We ran DFT (r2SCAN) on Zr3Zn2 in P42/mnm and found that its field gradient Vzz (Zn) is 1.32 ×10²¹ V/m², its field gradient's asymmetry (Zn) is 0.05, its quadrupole coupling size (Zn) is 3.89 MHz and its highest NQR line (Zn) is 1.17 MHz.
We ran DFT (r2SCAN) on the aluminum phosphide AlP$_3$ in R-3m and found that its energy of formation is -0.2 eV/atom.
When Ba5Bi5Sb2 in C2/m is calculated with r2SCAN+rVV10, the states at the Fermi level per eV per atom of its element (Ba 5d) is 0.17, the states at the Fermi level per eV per atom of its element (Bi 6s) is 0.017, the states at the Fermi level per eV per atom of its element (Bi 6p) is 0.30, the states at the Fermi level per eV per atom of its element (Sb 5s) is 0.041 and the states at the Fermi level per eV per atom of its element (Sb 5p) is 0.33.
When Nd$_2$Ge$_3$O$_9$ in P-1 is calculated with hybrid DFT (HSE06) (remark: 4f levels left out), the calculated least direct gap is 5.14 eV.
When the thallium barium protactinium oxide Tl$_3$Ba$_2$PaO$_6$ in C2/m is calculated with r2SCAN shifted to the HSE06 gap, the onset of direct absorption at 1 per μm is 3.07 eV, the calculated onset above band gap is 0.21 eV, the onset of direct absorption at 10 per μm is 3.30 eV, the direct absorption at 589 nm is 0.00 per μm and the efficiency of an ideal solar cell 0.5 μm thick by direct absorption is 3.5 %.
We ran DFT (r2SCAN) on SrC6 in P63/mmc and found that its daylight through a 10 nm film is 80 %, its width of hyperbolic range is 0.93 eV and its mean interband ε2 from 800 to 2500 nm is 10.
When C$_{16}$H$_{11}$BrO in P2$_1$/c (under 3 GPa) is calculated with PBEsol+D3(BJ), the calculated smallest direct gap is 1.814 eV.
We ran GAM on MnP-type WP in Pnma and found that its lowest optical phonon at the zone centre (negative if imaginary) is 146.7 cm⁻¹.
We ran DFT (r2SCAN) on the tantalum manganese ruthenium boride Ta$_2$MnRu$_5$B$_2$ in P4/mbm and found that its sizes of spin moments (with spin-orbit coupling, Mn) is 3.28 μB and its net spin moment (with spin-orbit coupling) is 2.77 μB per formula unit.
We ran GFN1-xTB (tight binding) on ordered Ga$_{0.75}$Al$_{0.25}$P$_{0.75}$Sb$_{0.25}$ in Amm2 and found that its lowest optical phonon at the zone centre (negative if imaginary) is 35.73 cm⁻¹.
We ran r2SCAN+rVV10 on Fddd TiSi$_2$ (111) grown on P4/nmm SnO (001) and found that its shortest distance across is 2.88 Å and its interface dipole is 0.607 eV.
When Sr3CaMn3TiO12 in Pma2 is calculated with r2SCAN+U, the hole mass (along c) is 1.0 m_e, the hole mass (along a) is 2.4 m_e and the hole mass (along b) is 3.3 m_e.
We ran DFT (r2SCAN) on the zirconium copper arsenide Zr$_4$Cu$_3$As$_8$ in P-4m2 and found that its interband ε2 (3 eV) is 17 and its interband ε2 (5 eV) is 10.
When Ba$_4$La$_2$Ti$_3$Nb$_2$O$_{18}$ in R-3m is calculated with DFT (r2SCAN), the field gradient Vzz (La) is -9.22 ×10²¹ V/m², the field gradient's asymmetry (La) is 0.00, the quadrupole coupling size (La) is 45.9 MHz, the highest NQR line (La) is 9.84 MHz, the field gradient Vzz (Nb) is 9.41 ×10²¹ V/m² and the field gradient's asymmetry (Nb) is 0.00.
When intermetallic SrNi$_3$Ga$_2$ in P6/mmm is calculated with DFT (r2SCAN), the shear modulus is 59.3 GPa, the Young's modulus is 151 GPa, the Poisson ratio is 0.27, the density is 7.14 g/cm³, the hydrostatic bulk modulus is 109 GPa and the universal anisotropy index is 0.10.
We ran DFT (r2SCAN) on perovskite YScO$_3$ (at T = 300 K) and found that its median free path (heat carriers) is 30 nm, its median speed (heat carriers) is 3.8 km/s and its median lifetime (heat carriers) is 6.7 ps.
When an In0.0625Al0.9375As0.625P0.375/Ga0.0625Al0.9375As heterostructure grown on Ga0.0625Al0.9375As(001) is calculated with HSE06+SOC, the electron barrier from the first layer into the second is 0.158 eV, the hole barrier from the first layer into the second is -0.126 eV, the calculated first layer's gap is 1.958 eV and the calculated second layer's gap is 1.990 eV.
We ran DFT (r2SCAN) on a dilute Al dopant in permingeatite (Cu$_3$SbSe$_4$) (remark: it replaces Sb) and found that its heat of solution at saturation is -0.15 eV and its change of volume is -16.2 Å³ per solute atom.
When C$_6$H$_{13}$NO$_4$ in P2/c is calculated with r2SCAN+rVV10, the elastic constant (C44) is 11.1 GPa, the elastic constant (C55) is 10.7 GPa, the elastic constant (C66) is 4.4 GPa, the elastic constant (C15) is -0.6 GPa, the elastic constant (C25) is 6.3 GPa and the elastic constant (C35) is 9.2 GPa.
When Ge$_2$SiO$_6$ in C2/c is calculated with DFT (r2SCAN), the strongest infrared line is 955 cm-1, the strongest infrared line's intensity is 1682 km/mol, the total infrared intensity is 5894 km/mol and the highest polar longitudinal frequency is 1094 cm-1.
When the palladium fluoride PdF$_4$ in Fdd2 (under biaxial strain of +2.4% in the (001) plane, other dimensions fixed) is calculated with r2SCAN+D3(BJ)-ATM (remark: doubtful), the mean electronic relative permittivity is 4.026 and the long-wavelength refractive index (mean over directions) is 2.006.
When ordered MgBr$_{0.5}$I$_{1.5}$ in Pm is calculated with HSEsol, the mean electron mass is 0.30 m_e.
When a 2D sheet of ordered In$_{0.25}$Ga$_{0.75}$Se$_{0.875}$S$_{0.125}$ is calculated with DFT (r2SCAN), the lattice constant a is 3.810 Å, the lattice constant b is 13.24 Å and the height between the outermost atoms is 5.318 Å.
We ran r2SCAN+rVV10 shifted to the HSE06 gap on the zirconium niobium chloride ZrNb$_6$Cl$_{18}$ in R-3 and found that its calculated onset above band gap is 0.11 eV, its onset of direct absorption at 10 per μm is 1.57 eV, its direct absorption at 589 nm is 0.00 per μm and its efficiency of an ideal solar cell 0.5 μm thick by direct absorption is 20.5 %.
We ran DFT (r2SCAN) on CaCu3Pt4O12 in Im-3 and found that its density is 9.46 g/cm³.
We ran hybrid DFT (HSE06) on the (100) surface of ordered Cd$_{0.2}$Zn$_{0.8}$Se in I-4m2 (terminated by CdZn$_4$Se$_5$ over CdZn$_4$Se$_5$, from the bulk band edges) and found that its surface ionization energy is 6.2 eV.
When intermetallic NbPd$_2$Au in R-3m (keeping the VPd$_2$Au lattice) is calculated with WC, the density of states within about 0.2 eV of the Fermi level is 0.694 states/eV per atom and the mean Fermi velocity is 5.603 10⁵ m/s.
When the tantalum tungsten selenide TaW$_3$Se$_8$ in P-6m2 (under biaxial strain of +1.6% in the (0001) plane) is calculated with rev-vdW-DF2, the volume is 22 Å³/atom.
We ran PET-OMAD-S (machine-learned potential) on Sr$_2$Ca$_2$Pb$_2$P$_2$BiSb in Cm and found that its shear modulus (Hill average) is 6.09 GPa, its Young's modulus (Hill average) is 16.94 GPa, its Poisson's ratio (Hill average) is 0.392, its longitudinal speed of sound in a polycrystal is 2.448 km/s, its transverse speed of sound in a polycrystal is 1.034 km/s and its elastic Debye temperature is 110.8 K.
We ran DFT (PBEsol) on BaMg2O3 in Immm (at 4 GPa) (remark: without LO-TO splitting) and found that its top optical phonon is 548 cm-1.
We ran DFT (r2SCAN) on intermetallic VCrCoIr in Pmmm and found that its elastic constant (C11) is 323 GPa, its elastic constant (C12) is 176 GPa, its elastic constant (C13) is 238 GPa, its elastic constant (C22) is 285 GPa, its elastic constant (C23) is 113 GPa and its elastic constant (C33) is 322 GPa.
When the barium platinum antimonide Ba$_3$Pt$_4$Sb$_4$ in Immm is calculated with r2SCAN+rVV10, the width of hyperbolic range is 0.00 eV and the mean interband ε2 from 800 to 2500 nm is 25.